Simulation summary

1. GeMg2N4Si (space group Pc): MACE-MPA-0 (machine-learned potential) unit cell volume (16 atoms) 184.3 Å³
2. BaH2 (space group Fm-3m): DFT-LDA unit cell volume (Z = 4) 236.3 Å³, volume per atom 19.69 Å³
3. AsMnMo (space group P4/nmm): PET-OMat-S (machine-learned potential) (remark: not the ground state) unit cell volume 93.69 Å³, number of atoms in the cell 6
4. O3PbSr (space group Imma): MACE-MPA-0 (machine-learned potential) unit cell volume 307.1 Å³, number of formula units Z 4, volume per atom 15.35 Å³
5. double perovskite La2O6PtZn: r2SCAN meta-GGA unit cell volume (20 atoms) 252.6 Å³, volume per atom 12.63 Å³
6. Na4MgIn(PO4)3 (space group R3c): HSE06 hybrid DFT unit cell volume (hexagonal axes) 1527 Å³, number of formula units Z 6
7. GeSn (space group P3m1): GFN1-xTB (tight binding) unit cell volume 226.7 Å³, number of formula units Z 4
8. Cd4S3SeTe2Zn2 (space group C2): Stillinger-Weber (force field) unit cell volume 629.3 Å³, number of atoms in the cell 24
9. gamma-Ge3N4 (space group Fd-3m): DFT (PBE) unit cell volume 574.6 Å³, number of atoms in the cell 56
10. LiHgPb2 (space group P4mm): r2SCAN meta-GGA unit cell volume (80 atoms) 1974 Å³
11. Mn4AlC2As (space group P-6m2): r2SCAN meta-GGA (remark: doubtful) unit cell volume (8 atoms) 91.09 Å³
12. Zr5Ga6 (space group Cmmm): PET-MAD-S 1.6 (machine-learned potential) unit cell volume 415.6 Å³, number of atoms in the cell 22
13. O2SnZn (space group P4/nmm): DFT-LDA unit cell volume 129.3 Å³, number of formula units Z 2
14. PtTa (space group Pmma): optB86b-vdW unit cell volume 64.98 Å³, number of formula units Z 2, volume per atom 16.25 Å³
15. Mo2Ta2W (space group I4mm): PET-OMat-S (machine-learned potential) unit cell volume 167.1 Å³, number of formula units Z 2
16. FGdSe (space group P4/nmm): DFT (PBE) unit cell volume 111.8 Å³, number of formula units Z 2